Simulation summary

PBE+U run on Ba2SrMn3O7 in Pmmm (remark: another spin order may be lower) finished: net magnetic moment = 13.0 μB/formula unit
r2SCAN+rVV10 run on W2S5 in R3m finished: net magnetic moment = 0.00 μB/formula unit
LDA run on Mn3Si (trimanganese silicide) in Fm-3m finished: net magnetic moment = 1.37 μB/formula unit
r2SCAN+D4 run on grumiplucite (Bi2HgS4) finished: net magnetic moment = 0.00 μB/formula unit
r²SCAN run on CuAl2-type iron digermanide (remark: other calculations of this phase find no net moment) finished: net magnetic moment = 1.69 μB/formula unit
r2SCAN+U run on MoP3O9 (molybdenum(III) metaphosphate) in Cc finished: net magnetic moment = 0.00 μB/formula unit
r²SCAN run on zircon-type scandium vanadate finished: net magnetic moment = 0.00 μB/formula unit
rVV10 run on V4Se3S5 in Cm (remark: another spin order may be lower) finished: net magnetic moment = 2.55 μB/formula unit
r2SCAN+U run on K2LiCoF6 in C2/m finished: net magnetic moment = 0.00 μB/formula unit
r2SCAN+U run on MgNi3O4 in Pm-3m finished: net magnetic moment = 0.00 μB/formula unit
r2SCAN+rVV10 run on Mg2GePCl5 in P3m1 finished: net magnetic moment = 0.00 μB/formula unit
r2SCAN+D4 run on Si3C2S2 in P-4m2 finished: net magnetic moment = 0.00 μB/formula unit